First-principles data

rhombohedral Al4C3 in R-3m by BLYP → conventional cell volume (hexagonal axes, Z = 3) 249.6 Å³
Y3CuZn2 in P4/mmm by PET-OMAD-S (machine-learned potential) → conventional cell volume 127.6 Å³, number of atoms in the cell 6, volume per atom 21.26 Å³
hexagonal WSi₂ in P6₂22 by SCAN → conventional cell volume (Z = 3) 118.7 Å³, volume per atom 13.19 Å³
Li1 Nd1 in Pm3̄m by r2SCAN meta-GGA → conventional cell volume 56.86 Å³, number of formula units Z 1
Mn3 Ni34 O40 in I4/mmm by r2SCAN+U → conventional cell volume 1454 Å³, number of atoms in the cell 154
Au8 Nb1 W1 in Cmmm by PET-MAD-S 1.6 (machine-learned potential) → conventional cell volume (Z = 2) 349.2 Å³
ordered Hf₀.₅Zr₀.₅O₂ in P2₁ by MACE-MPA-0+D3(BJ) (machine-learned potential) → conventional cell volume 142.0 Å³, number of atoms in the cell 12
CdPbSSe in P-6m2 by HSE06 hybrid DFT → conventional cell volume 199.2 Å³, number of atoms in the cell 8
Ba8 Ni3 Pt1 in R3̄m by r2SCAN+rVV10 → conventional cell volume (hexagonal axes, 36 atoms) 1521 Å³, volume per atom 42.26 Å³
Hf1 S4 Zr1 in Pmmn by SevenNet-0+D3(BJ) (machine-learned potential) → conventional cell volume 240.8 Å³, number of formula units Z 2
Mn1 Ru2 Sn1 in Fm3̄m by DFT-LDA (remark: not the ground state) → conventional cell volume 227.6 Å³, number of formula units Z 4
Cd2 Tm1 in P6/mmm by r2SCAN meta-GGA → conventional cell volume (3 atoms) 70.05 Å³
Li2CuBN2 in C2/m by r2SCAN+rVV10 → conventional cell volume 113.8 Å³, number of formula units Z 2
ScIn2BN4 in P3m1 by GGA-PBEsol → conventional cell volume 103.8 Å³, number of formula units Z 1
HoNiSi in Pnma by r2SCAN meta-GGA → conventional cell volume (Z = 4) 199.6 Å³
Zn4Se2TeS in Pmm2 by Stillinger-Weber (force field) → conventional cell volume 188.5 Å³, number of atoms in the cell 8
Hf5Fe4Ga in P4/mmm by GGA-PBEsol → conventional cell volume (10 atoms) 154.2 Å³
Ca1 P1 Pt1 in P6₃/mmc by r2SCAN+rVV10 → conventional cell volume (Z = 2) 118.2 Å³
SrCuInSe3 in P21/m by GGA-PBEsol → conventional cell volume 287.2 Å³, number of formula units Z 2
Fe3 Mn1 V4 in P4/mmm by r2SCAN meta-GGA → conventional cell volume (Z = 1) 99.20 Å³, volume per atom 12.40 Å³
Al2 Ni1 Ta1 in I4̄m2 by EAM (force field) (remark: doubtful: it relaxed to a cell whose proportions differ from the given one's by over 8%) → conventional cell volume (Z = 2) 121.4 Å³
S3 Sb4 Se3 in Pm by PBE+D3(BJ) → conventional cell volume 501.3 Å³, number of formula units Z 2
CaOs2Ge2 in I4/mmm by GGA-PBEsol → conventional cell volume (Z = 2) 177.8 Å³
Cs2 Li1 O4 V1 in Cmc2₁ by r2SCAN+rVV10 → conventional cell volume 590.1 Å³, number of formula units Z 4